At the r2SCAN meta-GGA level, CrO (P42/mmc) shows a site magnetic moment (max.) of 2.77 μB, a μ_0M_s of 0.00 T and an energy change from FM to the most stable non-FM ordering of -315 meV per magnetic atom.